DFT results

According to r²SCAN, Cu<sub>5</sub>InO<sub>4</sub> (space group #164) (remark: the magnetic order is undecided) has a magnetic moment of 1.75 μB/formula unit.

At the r²SCAN level, GdC<sub>4</sub> (space group #14) shows a net magnetic moment of 0.00 μB/formula unit.

At the PBEsol level, MgGaAsSe (space group #31) shows a total magnetic moment per formula unit of 0.00 μ_B.

At the r2SCAN+rVV10 level, Bi2SF4 (space group R-3m) shows a net magnetic moment of 0.00 μB per formula unit.

According to mBJ, YCrO<sub>3</sub> (space group #62) (remark: not the ground state) has a net moment per formula unit of 3.0 μB.

At the BEEF-vdW level, MnPd3Au2Ni6 (space group Pmm2) (remark: another spin order may be lower) shows a total magnetic moment per formula unit of 7.74 μ_B.

According to r2SCANh, BaCuS3 (space group P21/c) has a total magnetic moment of 0.00 μB per formula unit.

At the PBE+U level, K<sub>2</sub>CoO<sub>2</sub> (space group #14) shows a total spin moment of 0.00 μB per formula unit.

According to LDA, LaMn<sub>2</sub>Si<sub>2</sub> (space group #139) (remark: other calculations of this phase find no net moment) has a total magnetic moment of 3.59 μB per formula unit.

According to LAK, Mn<sub>2</sub>AlB<sub>2</sub> MAB phase (space group #65) (remark: other calculations of this phase find no net moment) has a total spin moment of 4.63 μB/formula unit.

According to r²SCAN, HfZr<sub>2</sub>Ir<sub>3</sub>Sb<sub>3</sub> (space group #156) has a total spin moment per formula unit of 0.00 μB.

According to r²SCAN, La<sub>4</sub>CoSi<sub>5</sub>O<sub>18</sub> (space group #6) (remark: the magnetic order is undecided) has a net moment per formula unit of 5.00 μB.

According to r2SCAN+rVV10, Pd2InSe3 (space group P-3m1) has a M<sub>tot</sub> of 0.00 μB per formula unit.

According to r²SCAN, FeCo<sub>4</sub>Ni<sub>4</sub> (space group #139) has a total spin moment per formula unit of 12.77 μB.

At the PBE level, VNiSn (space group #63) shows a magnetic moment of 0.00 μB per formula unit.

At the r²SCAN level, Hg<sub>2</sub>CdIn (space group #21) shows a magnetic moment of 0.00 μB/formula unit.

At the r²SCAN level, PtSc2O4 (space group I4/mmm) shows a total spin moment of 0.00 μB per formula unit.

At the r2SCAN+rVV10 level, Rb<sub>4</sub>OBr<sub>2</sub> (space group #139) shows a total magnetic moment per formula unit of 0.00 μB.

According to r²SCAN, CuPt<sub>14</sub>TcO<sub>16</sub> (space group #2) (remark: the magnetic order is undecided) has a M<sub>tot</sub> of 3.97 μB per formula unit.

At the r²SCAN level, MoNi<sub>5</sub>Be<sub>4</sub> (space group #123) shows a magnetic moment of 0.00 μB/formula unit.

At the r²SCAN level, Ca4Al6O12S (space group I-43m) shows a total spin moment of 0.00 μB per formula unit.

According to HSE06, Cu2GaAlS4 (space group I-4) has a M<sub>tot</sub> of 0.00 μB per formula unit.

At the HSE06+D3(BJ) level, VSn<sub>3</sub>Se<sub>8</sub> (space group #164) (remark: another spin order may be lower) shows a total spin moment of 1.81 μB per formula unit.

According to r2SCAN+D3(BJ)-ATM, Ti<sub>2</sub>Ag<sub>3</sub> (space group #139) (remark: another spin order may be lower) has a magnetic moment per formula unit of 2.17 μB.

According to r2SCAN+U, TiTa<sub>2</sub>O<sub>7</sub> (space group #12) has a total spin moment of 0.00 μB/formula unit.

According to r2SCAN+rVV10, Pt2H (space group Cmm2) has a net moment per formula unit of 0.00 μB.

At the r²SCAN level, AgGaGeSe<sub>4</sub> (space group #82) shows a total spin moment of 0.00 μB per formula unit.

According to r²SCAN, Na<sub>2</sub>FeO<sub>2</sub>(OH) (space group #9) has a magnetic moment of 0.00 μB/formula unit.

According to MS0, MnBeZn<sub>2</sub>O<sub>4</sub> (space group #121) (remark: another spin order may be lower) has a total spin moment of 5.00 μB per formula unit.

According to r2SCAN+rVV10, Th2SbAsN2 (space group P-4m2) has a total spin moment per formula unit of 0.00 μB.

At the rev-vdW-DF2 level, Y<sub>3</sub>C<sub>12</sub>Sb<sub>2</sub> (space group #164) shows a total magnetic moment of 0.00 μB/formula unit.

At the r²SCAN level, HfTi<sub>2</sub>MoO<sub>8</sub> (space group #44) (remark: another spin order may be lower) shows a magnetic moment of 2.00 μB per formula unit.